First-principles data

Zr5Pb3S in P63/mcm, dilute limit of Cu doping by r2SCAN (remark: it replaces S; with a chemical potential of -3.92 eV for the replaced atom) -> heat of solution from its element -0.92 eV
NaZn2InTe4 in I-42m by HSE06 -> calculated band gap 1.9 eV
YCoSn in Pnma, tin-119 Mössbauer spectra by r2SCAN -> isomer shift against CaSnO3 or SnO2 (Sn) 1.62 mm/s, quadrupole splitting (Sn) -0.44 mm/s, field gradient Vzz (Sn) 4.89 ×10²¹ V/m², field gradient's asymmetry (Sn) 0.78
trigonal SiO2(10-10) with a Ba2ZrO4(110) overlayer by r2SCAN+rVV10 -> shortest distance across 1.62 Å
rutile SnO2 in P42/mnm, Al on Sn's site next to N on O's site by HSE06 (remark: Al_Sn–N_O(+3) has rearranged away from the named sites) -> binding energy (positive if they attract) (Fermi level at mid-gap) 1.43 eV
WRh5Pt6 in Immm by r2SCAN -> field gradient Vzz (W) -1.93 ×10²¹ V/m², field gradient's asymmetry (W) 0.73
Pd3Ag2Sn in Cmmm by r2SCAN (remark: metallic, and in good metals electrons carry most of the heat) -> bulk over shear modulus 3.03, longitudinal sound speed 4.22 km/s, transverse sound speed 2.02 km/s, mean sound speed 2.27 km/s, Debye temperature 265 K, minimum lattice thermal conductivity 0.71 W/(m K)
Ba2UO4 in Pbam by r2SCAN+U -> sizes of spin moments (with spin-orbit coupling, U) 1.51 μB
L12 MgAl3, on the lattice of MgGa3 by r2SCAN (remark: doubtful) -> mean Fermi velocity 13.41 10⁵ m/s
SrMgCu in P-62m by r2SCAN -> wavelength (dip in reflectance) 430 nm, reflectance (dip in reflectance) 50 %
LiSrSb in Pnma, (101) facet, top layer Sb, then 2 Sr, from the bulk band edges by HSE06 -> surface ionization energy 3.2 eV
Cs2GaReN4 in I-4 by r2SCAN+rVV10 -> density 6.32 g/cm³, energy above competing phases 37 meV/atom, cohesive energy 4.51 eV/atom
chi-WCo3 by r2SCAN -> lattice constant a 5.055 Å, lattice constant c 4.113 Å, density 13.16 g/cm³, mean distance to the nearest neighbour 2.482 Å, mean distance from Co to its 12 nearest neighbours 2.521 Å; vs measured: a = 5.13 Å (hP8)
Pnma ZrPtGe(100) on Fddd TiGe2(111) by r2SCAN+rVV10 -> work of separation 3.13 J/m², shortest distance across 2.46 Å, contact potential -0.933 eV
Hf2ON2 in I4/mmm, at 300 K by r2SCAN -> cubic forces at classical thermal displacements percent of harmonic 13, four phonon percent of heat carrying phonons scattering 9, tunnelling percent of conductivity 1
Ag5Sb in Amm2 by r2SCAN -> resistivity times mean free path along worst axis 14.9 ×10⁻¹⁶ Ω m²